DFT results

Na₂Cs₄PAs (P-6m2) by HSE06 (remark: doubtful: it relaxed to a cell whose proportions differ from the given one's by over 8%) -> unit-cell volume (8 atoms) 340.1 Å³, volume per atom 42.52 Å³
Mg2GaTi9N12 (P-3m1) by r2SCAN -> unit-cell volume (24 atoms) 228.2 Å³, volume per atom 9.510 Å³
V2O5 (Fdd2) by r2SCAN -> unit-cell volume (56 atoms) 1084 Å³, volume per atom 19.35 Å³
SnHg2ZnTe4 (Pmm2) by MACE-MPA-0 (machine-learned potential) -> unit-cell volume (Z = 1) 301.8 Å³
GeRu₂O₇ (C2/c) by r2SCAN+rVV10 -> unit-cell volume (40 atoms) 402.8 Å³
slaked lime (P-3m1) by rVV10 -> unit-cell volume (Z = 1) 53.80 Å³
CoCrO₅P (C2/c) by r2SCAN+U -> unit-cell volume (Z = 4) 346.2 Å³
Zn₃Ag₃PdCo₂Sc₃ (Imm2) by PBEsol -> unit-cell volume 367.4 Å³, number of atoms in the cell 24, volume per atom 15.31 Å³
strontium scandium niobium oxide (Sr₂ScNbO₆) (Fm-3m) by LAK -> unit-cell volume (40 atoms) 550.6 Å³, volume per atom 13.76 Å³
Cs₃SO₄F (P-43m) by r2SCAN -> unit-cell volume 209.2 Å³, number of formula units Z 1
barium molybdenum tungsten oxide (BaMoWO₆) (P-31c) by r2SCAN -> unit-cell volume 278.8 Å³, number of atoms in the cell 18, volume per atom 15.49 Å³
Hf2TaC2 (R-3m) by PBEsol -> unit-cell volume (hexagonal axes) 206.9 Å³, number of atoms in the cell 15, volume per atom 13.79 Å³
hafnium zirconium nitride (HfZrN₂) (P6₃/mmc) by r2SCAN -> unit-cell volume 95.04 Å³, number of formula units Z 2
GeSi₇C₈ (Pm) by PET-OMAD-S (machine-learned potential) -> unit-cell volume (16 atoms) 168.6 Å³
Sc₄AsTe₄ (C2/m) by MS1 -> unit-cell volume (Z = 2) 482.3 Å³
In3Al2GaN6 (Cm) by PBEsol -> unit-cell volume 313.3 Å³, number of formula units Z 2, volume per atom 13.05 Å³
barium iron rhodium phosphide (BaFeRhP₂) (I-4m2) by PBEsol -> unit-cell volume 182.9 Å³, number of atoms in the cell 10
AsSb₃Se₃Te₃ (Cm) by PBE+D3(BJ) -> unit-cell volume (20 atoms) 568.0 Å³
LaGaAl3 (Fmm2) by HSE06 -> unit-cell volume 414.9 Å³, number of atoms in the cell 20, volume per atom 20.75 Å³
Bi₂Sb₄SeTe₈ (Cm) by r2SCAN+D3(BJ) -> unit-cell volume 985.5 Å³, number of formula units Z 2
Pb2PtHfSn2O12 (P2/c) by HSEsol -> unit-cell volume 431.3 Å³, number of formula units Z 2
zinc tin phosphide (Fdd2) by r2SCAN -> unit-cell volume 722.1 Å³, number of atoms in the cell 32
In₂Sb₂S₃Te₃ (R-3m) by HSE06+D3(BJ) -> unit-cell volume (hexagonal axes) 762.9 Å³, number of formula units Z 3
Ga₅Sb₂P₂As (P1) by PBE -> unit-cell volume 247.2 Å³, number of formula units Z 1
Zr3PtPdNiAl3 (P-62m) by MACE-MPA-0 (machine-learned potential) -> unit-cell volume 311.4 Å³, number of atoms in the cell 18, volume per atom 17.30 Å³
FePdNi3 (P-1) by PET-OMat-S (machine-learned potential) -> unit-cell volume 119.8 Å³, number of atoms in the cell 10
Mo-Ru compound Mo₈Ru (I4/mmm) by PBEsol -> unit-cell volume (18 atoms) 272.9 Å³, volume per atom 15.16 Å³
SiSn (Amm2) by GFN1-xTB (tight binding) -> unit-cell volume (16 atoms) 415.6 Å³, volume per atom 25.97 Å³
V₂Hf₄CN (P-3m1) by r2SCAN -> unit-cell volume 126.4 Å³, number of atoms in the cell 8, volume per atom 15.80 Å³
GaAg₂BSe₂S₂ (C2) by r2SCAN+D3(BJ) -> unit-cell volume (16 atoms) 318.9 Å³
Ti4Re2Co3Be (P4/mmm) by r2SCAN -> unit-cell volume (Z = 1) 132.6 Å³
cobalt hafnium zirconium silicide (Co₄HfZrSi₄) (C2/m) by MACE-MPA-0 (machine-learned potential) -> unit-cell volume 270.6 Å³, number of atoms in the cell 20, volume per atom 13.53 Å³